Calculated properties

| Formula | Symmetry | System | Theory | Result |
|---|---|---|---|---|
| Ti5Se4 | I4/m, #87 | - | r²SCAN | lattice vibrational entropy at 50 K 17.1 J/(mol K); lattice vibrational entropy at 100 K 73.8 J/(mol K); lattice vibrational entropy at 200 K 184.5 J/(mol K); lattice vibrational entropy at 298 K 263.7 J/(mol K); lattice vibrational entropy at 600 K 414.0 J/(mol K); lattice vibrational entropy at 1000 K 526.5 J/(mol K) |
| GaNi5P | P4/mmm, #123 | -0.8% biaxial strain parallel to (100) | PBEsol+DMFT | Sommerfeld coefficient γ 3.304 mJ/(mol K²) |